First-principles data

Crystal; Space group; Functional; Remark; Result
GaCo₃Ge₂; P6/mmm; DFT (r2SCAN); -; net magnetic moment 0.00 μB/formula unit
Cu23O12; P222; DFT (r2SCAN); the magnetic order is undecided; net moment 0.91 μB/formula unit
ZnCo₂Hf; P4/mmm; DFT (r2SCAN); -; magnetic moment 0.00 μB per formula unit
WLi₂S₄; I4̄2m; DFT (r2SCAN); -; magnetic moment per formula unit 0.00 μB
Sc2RhTe6; P-31m; r2SCAN+D4; -; total spin moment 0.00 μB/formula unit
L10 MnNi; -; mBEEF; other calculations of this phase find no net moment; net magnetic moment 4.83 μB per formula unit
AlCoRu₆; Pm3̄; DFT (r2SCAN); "doubtful; another spin order may be lower"; M_tot 5.54 μB per formula unit
GaAuU; P6₃/mmc; PBEsol+SOC; other calculations of this phase find no net moment; M_tot 2.46 μB per formula unit
Sc6Zr3Ru4Cd2Zn3; P-3m1; r2SCAN+rVV10; -; magnetic moment per formula unit 0.00 μB
IrCrBi₂O₆; P4mm; r2SCAN+rVV10; another spin order may be lower; total magnetic moment per formula unit 2.96 μB
Er2Se2S; Immm; r2SCAN+rVV10; 4f moments left out; net magnetic moment 0.00 μB/formula unit
MoGa2SbO8; Cmmm; hybrid DFT (HSE06); not the ground state; magnetic moment 1.00 μB/formula unit
Rh₄Sc₃Ge₄; Immm; DFT (r2SCAN); -; total magnetic moment 0.00 μB per formula unit
Fe₄TiZr; F4̄3m; DFT (r2SCAN); doubtful; magnetic moment 6.97 μB per formula unit
InTa₂Na; P4/nmm; r2SCAN+rVV10; -; total spin moment per formula unit 0.00 μB
InAuSe₂; I4̄2m; r2SCAN+rVV10; -; magnetic moment 0.00 μB per formula unit
NpAgBr₆; C2/m; r2SCAN+rVV10; -; magnetic moment per formula unit 2.0 μB
GdLa3O; P4/mmm; hybrid DFT (HSE06); -; total magnetic moment per formula unit 0.00 Bohr magnetons
Pd₁₆S₇; I4̄3m; DFT (r2SCAN); -; total spin moment 0.00 μB/formula unit
Pd₂EuSi₂; I4/mmm; LAK; in its own antiferromagnetic order; total magnetic moment 0.00 μB/formula unit
TlSr₂Ba₂; I4/mmm; DFT (r2SCAN); -; total magnetic moment per formula unit 0.00 μB
InMgF₅; C2/c; r2SCAN+rVV10; -; total magnetic moment 0.00 μB/formula unit
V₂Cs₇I₅Br₆; C2/m; r2SCAN+U; -; magnetic moment 0.00 μB per formula unit
RbCo₂O₆Te; R3; r2SCAN+rVV10; the magnetic order is undecided; total magnetic moment per formula unit 0.00 Bohr magnetons